| Crystal | Symmetry | Theory | Magnetic moment per formula unit [μB] |
|---|---|---|---|
| AgScF6 | P-1 | r²SCAN+rVV10 | 0.00 |